DFT results

Q: What does GGA-PBE give for AlLu2O6Sc (P4/mmm, No. 123)?
A: The volume of the unit cell is 114.2 Å³ and the number of atoms in the cell is 10.